Computed values

Within r²SCAN, YMg2Rh [Cmcm] is found to have a conventional cell volume (16 atoms) of 342.1 Å³. Ir4In3Pb3 [P2/m] was studied in rMS-RPBEl, where its volume of the unit cell (10 atoms) equals 206.4 Å³. Within r²SCAN, NiCu3 [Pmmm] is found to have a cell volume (4 atoms) of 44.51 Å³. Within HSE06, cobalt disilicide [I4/mcm] is found to have a cell volume of 140.1 Å³ and a number of formula units Z of 4. Within r²SCAN, ZrTa2Si6 [C222] is found to have a cell volume V (Z = 2) of 271.2 Å³ and a volume per atom of 15.07 Å³. CoNiAs2 [Pmma] was studied in LDA, where its unit cell volume (8 atoms) equals 105.9 Å³. Nb2Co [I4/mmm] was studied in PBEsol, where its unit cell volume equals 90.49 Å³, its number of formula units Z equals 2 and its volume per atom equals 15.08 Å³. Within r²SCAN, ThCo2B2 [I4/mmm] is found to have a cell volume V (Z = 2) of 125.9 Å³.